{"formula": "GeHfO4", "sg": "F-43m", "xc": "MACE-MPA-0 (machine-learned potential)", "cell volume V (Z = 4) [Å³]": 613.4}
{"formula": "Al2GaLuN4", "sg": "Cmmm", "xc": "SevenNet-l3i5 (machine-learned potential)", "cell volume V (16 atoms) [Å³]": 161.3}
{"formula": "ilmenite-type cadmium metagermanate", "xc": "DFT-r2SCAN", "cell volume V (hexagonal axes) [Å³]": 339.6, "number of formula units Z": 6}
{"formula": "In3BSb4", "sg": "P4/mmm", "xc": "PET-MAD-S 1.6 (machine-learned potential)", "cell volume V (8 atoms) [Å³]": 208.0, "volume per atom [Å³]": 26.00}
{"formula": "manganese(II) sulfide (MnS)", "sg": "R-3m", "xc": "PET-OMat-S (machine-learned potential)", "cell volume V (hexagonal axes) [Å³]": 92.27, "number of formula units Z": 3, "volume per atom [Å³]": 15.38}
{"formula": "ordered Ge0.1Si0.9", "sg": "Cm", "xc": "DFT-PBE", "cell volume V (20 atoms) [Å³]": 416.3, "volume per atom [Å³]": 20.81}
{"formula": "sodium bismuth fluoride (NaBiF4)", "sg": "R-3m", "xc": "DFT-PBE", "cell volume V (hexagonal axes, 18 atoms) [Å³]": 282.4}
{"formula": "Li7Sn", "sg": "Im-3m", "xc": "DFT-r2SCAN", "cell volume V [Å³]": 300.3, "number of formula units Z": 2, "volume per atom [Å³]": 18.77}
{"formula": "zinc-blende mercury telluride", "xc": "DFT-PBE", "cell volume V [Å³]": 295.0, "number of atoms in the cell": 8}
{"formula": "YLi5F8", "sg": "I-4m2", "xc": "DFT-HSE06", "cell volume V [Å³]": 281.7, "number of atoms in the cell": 28}
{"formula": "tantalum carbide (TaC)", "sg": "F-43m", "xc": "PET-OMat-S (machine-learned potential)", "cell volume V (8 atoms) [Å³]": 113.0, "volume per atom [Å³]": 14.13}
{"formula": "Cd2SeTe", "sg": "P6_3mc", "xc": "PET-OMat-S (machine-learned potential)", "cell volume V [Å³]": 264.5, "number of formula units Z": 2}
{"formula": "AsIr2SbTe2", "sg": "P2_1", "xc": "DFT-r2SCAN", "cell volume V (12 atoms) [Å³]": 253.9}
{"formula": "W3Ag", "sg": "Pm-3m", "xc": "EAM (force field)", "cell volume V [Å³]": 70.40, "number of atoms in the cell": 4}
{"formula": "CuHf2Ir", "sg": "Fm-3m", "xc": "DFT-r2SCAN", "cell volume V (16 atoms) [Å³]": 273.9, "volume per atom [Å³]": 17.12}
{"formula": "O6PuRb2U", "sg": "Fm-3m", "xc": "r²SCAN+U", "cell volume V [Å³]": 653.6, "number of atoms in the cell": 40}
{"formula": "cadmium iodide (CdI2)", "sg": "R-3m", "xc": "HSE06+D3", "cell volume V (hexagonal axes) [Å³]": 1542, "number of formula units Z": 15}
{"formula": "Cs2FCl", "sg": "P4/mbm", "xc": "vdW-DF-C09", "cell volume V [Å³]": 235.1, "number of formula units Z": 2}
{"formula": "O5RbTi2Tl", "sg": "Cm", "xc": "DFT-HSE06", "cell volume V [Å³]": 300.4, "number of formula units Z": 2, "volume per atom [Å³]": 16.69}
{"formula": "scandium monoselenide (ScSe)", "sg": "P6_3/mmc", "xc": "DFT-r2SCAN", "cell volume V (Z = 2) [Å³]": 82.60}
{"formula": "Au6MnZn2", "sg": "C2/m", "xc": "DFT-r2SCAN", "cell volume V [Å³]": 303.1, "number of formula units Z": 2, "volume per atom [Å³]": 16.84}
{"formula": "Ag2Br6Ru", "sg": "Fm-3m", "xc": "OFR2", "remark": "not the ground state", "cell volume V (36 atoms) [Å³]": 932.0}
{"formula": "AsTeZr", "sg": "Immm", "xc": "DFT-r2SCAN", "cell volume V [Å³]": 289.7, "number of formula units Z": 4}
{"formula": "CaIn2", "sg": "P6_3/mmc", "xc": "DFT-r2SCAN", "cell volume V (Z = 2) [Å³]": 162.2, "volume per atom [Å³]": 27.03}
{"formula": "Pd5Sn", "sg": "R32", "xc": "DFT-r2SCAN", "cell volume V (hexagonal axes) [Å³]": 281.4, "number of formula units Z": 3, "volume per atom [Å³]": 15.63}
{"formula": "trigonal Te", "sg": "P3121", "xc": "DFT-PBEsol", "cell volume V [Å³]": 96.11, "number of atoms in the cell": 3, "volume per atom [Å³]": 32.04}
{"formula": "chalcopyrite silver aluminium sulfide", "xc": "PET-OMat-S+D3(BJ) (machine-learned potential)", "cell volume V [Å³]": 332.8, "number of formula units Z": 4, "volume per atom [Å³]": 20.80}
{"formula": "BiSc2Se", "sg": "C2/m", "xc": "DFT-r2SCAN", "cell volume V (8 atoms) [Å³]": 188.4}
{"formula": "Na2CaV4O12", "sg": "P4/nbm", "xc": "PET-OMAD-S+D3(BJ) (machine-learned potential)", "cell volume V (38 atoms) [Å³]": 511.0, "volume per atom [Å³]": 13.45}
{"formula": "zirconium diselenide (ZrSe2)", "sg": "I4_1/amd", "xc": "DFT-HSE06", "cell volume V (Z = 4) [Å³]": 322.6, "volume per atom [Å³]": 26.88}
{"formula": "Al4Ga2Ti9", "sg": "Cm", "xc": "PET-OMat-S (machine-learned potential)", "cell volume V [Å³]": 493.3, "number of formula units Z": 2}
{"formula": "Hf3TiO8", "sg": "P-43m", "xc": "DFT-PBE", "cell volume V [Å³]": 130.3, "number of formula units Z": 1}